1. hexagonal AgAl in No. 187: DFT (r2SCAN) mass density 6.82 g/cm3, ΔE vs. competing phases 22 meV atom⁻¹, cohesive energy 3.25 eV/atom, Fermi-level density of states 0.22 per eV per atom
2. orthorhombic ZrVGe₂ in No. 65: DFT (r2SCAN) mass density 7.15 g/cm3, ΔE vs. competing phases 34 meV atom⁻¹, cohesive energy 5.16 eV/atom, Fermi-level density of states 0.45 per eV per atom